DFT results

Compound & Symmetry & Method & Result \\
\hline
BaAu$_{4}$Sn$_{4}$ & C2/m & r2SCAN & Ba-site V$_{zz}$ 6.41 ×10²¹ V/m²; Ba-site field-gradient asymmetry parameter 0.58; Ba quadrupolar coupling constant C$_{Q}$ (absolute value) 36.6 MHz; highest nuclear quadrupole resonance frequency of barium 19.3 MHz \\
SrPdAl$_{9}$ & P6$_{3}$/mmc & r2SCAN & Sr-site V$_{zz}$ -1.72 ×10²¹ V/m²; Sr-site field-gradient asymmetry parameter 0.00; Sr quadrupolar coupling constant C$_{Q}$ (absolute value) 12.7 MHz; highest nuclear quadrupole resonance frequency of strontium 2.12 MHz; Pd-site V$_{zz}$ -1.13 ×10²¹ V/m²; Pd-site field-gradient asymmetry parameter 0.00 \\
CsPr(SO$_{4}$)$_{2}$ & Pnna & r2SCAN & Cs-site V$_{zz}$ 2.75 ×10²¹ V/m²; Cs-site field-gradient asymmetry parameter 0.48; Cs quadrupolar coupling constant C$_{Q}$ (absolute value) 0.228 MHz; highest nuclear quadrupole resonance frequency of cesium 0.048 MHz; S-site V$_{zz}$ 0.54 ×10²¹ V/m²; S-site field-gradient asymmetry parameter 0.17 \\
Sr$_{3}$GeCl$_{2}$ & Immm & r2SCAN+rVV10 & Ge-site V$_{zz}$ -3.72 ×10²¹ V/m²; Ge-site field-gradient asymmetry parameter 0.49; Ge quadrupolar coupling constant C$_{Q}$ (absolute value) 17.6 MHz; highest nuclear quadrupole resonance frequency of germanium 2.88 MHz; Cl-site V$_{zz}$ 1.22 ×10²¹ V/m²; Cl-site field-gradient asymmetry parameter 0.41 \\